Calculated properties

Ag2TeS3 (space group Cc) by r2SCAN -> elastic constant (C46) 5.2 GPa
intermetallic ScCu2Au (space group Pmmn) by r2SCAN -> elastic constant (C44) 54.6 GPa, elastic constant (C55) 8.5 GPa, elastic constant (C66) 36.0 GPa
Nd3CuSiS7 (space group P63) by r2SCAN -> elastic constant (C11) 126 GPa, elastic constant (C12) 41.8 GPa, elastic constant (C13) 50.1 GPa, elastic constant (C33) 109 GPa, elastic constant (C44) 37.7 GPa
MgPt7Si2 (space group I4/mmm) by r2SCAN -> elastic constant (C11) 304 GPa, elastic constant (C12) 193 GPa, elastic constant (C13) 161 GPa, elastic constant (C33) 300 GPa, elastic constant (C44) 64.0 GPa, elastic constant (C66) 128 GPa